1. LiCu4Ge (space group F-43m): DFT (PBEsol) density 7.15 g/cm³, states at Fermi level 0.50 per eV per atom
2. YCu2GaAl (space group Imm2, orthorhombic): r2SCAN meta-GGA states at the Fermi level per eV per atom of its element (Y 4d) 0.88, states at the Fermi level per eV per atom of its element (Cu 3d) 0.14, states at the Fermi level per eV per atom of its element (Ga 4s) 0.030, states at the Fermi level per eV per atom of its element (Ga 4p) 0.50, states at the Fermi level per eV per atom of its element (Al 3p) 0.41
3. CaPdSn (space group P-62m): r2SCAN meta-GGA volume 22.3 Å³/atom
4. CuAl2-type FeSn2: r2SCAN meta-GGA largest atomic moment 2.50 μB, magnetisation 0.00 T, size of the spin polarisation at Fermi level 0.00 %, lead of parallel spins over the best other order -63 meV per magnetic atom; vs measured: ordered moment = 1.6 μB (tetragonal, for Fe, neutron diffraction)
5. cubic FeCo (110)/rhombohedral Cs2O (0001): r2SCAN+rVV10 (remark: this method failed a lab check: work of separation) work of separation 0.62 J/m²
6. 2L-Cu3Te2O6Br2: r2SCAN+rVV10 (remark: this method failed a lab check: normal stiffness) normal stiffness 41.4 GPa/nm
7. SiSSe (space group C2/m, monoclinic), (001) in-plane biaxial strain of -4.5%: HSE06+D3 theoretical band gap 3.28 eV
8. Cu2MoO5 (space group C2/m, monoclinic): r2SCAN+U, by a search for non-collinear orders net moment with spins free to turn 0.00 μB per formula unit
9. CuCd2GaTe4 (space group I-42m): r2SCAN+rVV10 and r2SCAN electron Frohlich coupling 0.171, electron polaron binding 3.5 meV, electron polaron mass 0.084 m_e, hole Frohlich coupling 0.410, hole polaron binding 8.3 meV, mean longitudinal polar phonon 20 meV
10. zircon (ZrSiO4), oxygen divacancy (V_O–V_O): PBE0 metastable transition level above valence band (0/-1) 6.24 eV, metastable transition level above valence band (-1/-2) 6.26 eV
11. alpha-quartz SiO2, copper in an interstitial position paired with a substitutional boron impurity at the silicon site (Cu_i–B_Si): r2SCAN meta-GGA transition level above valence band (+1/0) 1.88 eV
12. Fe4(PO4)3 (space group Cc): r2SCAN+U shifted to the HSE06 gap theoretical onset above band gap 0.00 eV, onset of direct absorption at 10 per μm 3.84 eV, direct absorption at 589 nm 0.12 per μm, efficiency of an ideal solar cell 0.5 μm thick by direct absorption 16.3 %